Calculated properties

rev-vdW-DF2 predicts that tetragonal Zn2Ir2La [I4/mmm] has a conventional cell volume of 187.8 Å³ and a number of formula units Z of 2.
PET-OMat-S (machine-learned potential) gives tetragonal In3MgBa [I-4m2] a volume of the unit cell (10 atoms) of 303.1 Å³.